CuZn2Fe (space group P4/mmm, tetragonal) / HSE06 / conventional cell volume: 53.02 Å³ / number of formula units Z: 1 / volume per atom: 13.26 Å³
In4Fe3MnO12 (space group P-6m2, hexagonal) / r2SCAN+U / volume of the unit cell (Z = 1): 235.4 Å³
SnCu4 (space group R-3m, rhombohedral) / GGA-PBEsol / unit cell volume (hexagonal axes): 215.0 Å³ / number of atoms in the cell: 15 / volume per atom: 14.33 Å³
Cu4AuRu (space group Pmmm, orthorhombic) / GGA-PBEsol / unit-cell volume (6 atoms): 76.40 Å³
Sn2RhMg (space group Cmcm, orthorhombic) / r²SCAN / volume of the unit cell: 325.4 Å³ / number of atoms in the cell: 16 / volume per atom: 20.34 Å³
TaBiPb2O6 (space group P4/mmm, tetragonal) / CHGNet 0.3.0 (machine-learned potential) / volume of the unit cell: 156.2 Å³ / number of formula units Z: 1
VMnLi2F6 (space group R3, rhombohedral) / r2SCAN+U / cell volume V (hexagonal axes): 329.7 Å³ / number of formula units Z: 3
FeRhCu2 (space group I-4m2) / GGA-PBEsol / cell volume (8 atoms): 96.42 Å³ / volume per atom: 12.05 Å³